| formula | symmetry | system | theory | remark | result | observed |
|---|---|---|---|---|---|---|
| tetragonal Sc₂Au₂Ga | P4/mbm | - | r2SCAN meta-GGA | - | absorptive part of the interband relative permittivity at 3 eV 13; absorptive part of the interband relative permittivity at 5 eV 5.3 | - |
| pyrochlore Ca₂Ru₂O₇ | - | - | HSE06 hybrid DFT | - | calculated smallest direct gap 0.85 eV | - |
| Sm2GeB2O8 | Pbcn | - | r2SCAN meta-GGA | - | magnitude of the B quadrupole coupling constant 0.601 MHz; highest zero-field quadrupole resonance frequency of the B nuclei 0.306 MHz | - |
| trigonal CsTlZrF₆ | P312 | - | vdW-DF3-opt2 | - | harmonic average of the effective mass of holes over crystal directions 5.084 m0 | - |
| trigonal ScHfCu₂Sn₂ | P3m1 | - | r2SCAN meta-GGA | - | ħω_p 2.94 eV; root-mean-square Fermi velocity 4.06 ×10⁵ m/s; product of resistivity and mean free path 23.4 ×10⁻¹⁶ Ω m²; lowest plasma frequency ωp 2.78 eV; largest intraband plasma frequency 3.02 eV; ρ0λ along the best axis 22.4 ×10⁻¹⁶ Ω m² | - |
| α-quartz BeF₂ | P3₁21 | - | r2SCAN meta-GGA | - | bulk/shear modulus ratio 0.95; longitudinal wave speed cL 4.92 km/s; transverse sound velocity 3.25 km/s; mean acoustic wave velocity 3.56 km/s; Debye temperature (ΘD) 479 K; κph,min 1.3 W/m·K | BeF2 (amorphous): Debye temperature 390 K (low-temperature limit) |
| tetragonal NaAgCdSiO₄ | I-4 | - | HSE06 hybrid DFT | without LO-TO splitting | ω_max(Γ) 870 cm^-1 | - |
| tetragonal Ta₄Mn | I4/m | - | WC | - | calculated energy band gap 0.0 eV | - |
| tetragonal BaTiO₃ | P4mm | Cr at an interstitial site | DD-RSH-CAM | By its imaginary polar vibration the perfect crystal would distort at 0 K, and these numbers are for the undistorted form | ZPL energy for electron capture by the +3 charge state 2.43 eV; relaxation energy E_rel (electron capture, initial charge +3) 1.11 eV; average phonon energy ⟨ħω⟩ for electron trapping at a defect of charge +3 83 meV; lower-bound Huang-Rhys factor for capture of an electron by the defect with charge +3 13.4; configuration-coordinate crossing-point barrier for electron capture by the +3 charge state 0.40 eV; luminescence band maximum for radiative capture of an electron by the defect with charge +3 1.33 eV | - |
| orthorhombic Zr₄RuPd | Cmmm | - | r2SCAN meta-GGA | - | absorptive part of the interband relative permittivity at 3 eV 18; absorptive part of the interband relative permittivity at 5 eV 12 | - |
| monoclinic NbO₂ | P2₁/c | H at an interstitial site, growth conditions most conducive to defect formation | r2SCAN with HSE06 band edges | - | energy of formation for net charge +1 with the electron chemical potential at the VBM 0.66 eV; energy of formation for net charge -1 with the electron chemical potential at the VBM 2.64 eV | - |
| NiV2S6 | C2/m | - | r2SCAN+rVV10 | - | ρλ along the worst axis 673 ×10⁻¹⁶ Ω m² | - |